Crystal  Symmetry  Theory  Result
Bi3InNi2  Cmcm  r2SCAN+rVV10  unit-cell volume (Z = 4) 549.8 Å³
Mo6PtGa  Pm-3  r²SCAN  unit-cell volume (8 atoms) 122.3 Å³